Computed values

Compound & Space group & Method & Result \\
\hline
SnAlCuSe4 & Imma & r2SCAN & electron m* (∥ a) 0.18 m_e; electron effective mass along the c axis 0.20 m_e; electron effective mass along the b axis 0.37 m_e \\
FeP2O7 & P2_1 & r2SCAN+U & m_e* (22° from [10−1]) 2.4 m_e; electron effective mass along the b axis 3.4 m_e; m_e* (3° from [101]) 6.5 m_e \\
Li4HI5 & Cm & r2SCAN+rVV10 & electron m* (∥ a) 1.1 m_e; electron effective mass along the b axis 1.2 m_e; effective mass of electrons along the ab-plane normal 12 m_e \\
VRh2Na3S6 & C2/m & r2SCAN & effective mass of electrons along the ab-plane normal 2.2 m_e; electron effective mass along the b axis 4.0 m_e; electron m* (∥ a) 4.5 m_e \\
CrAgTl2Cl6 & C2/m & r2SCAN+U+rVV10 & electron effective mass in a direction tilted 5 degrees from the c axis 0.87 m_e; effective mass of conduction electrons along a direction inclined 5° to the reciprocal lattice vector a* 1.0 m_e; electron effective mass along the b axis 1.5 m_e \\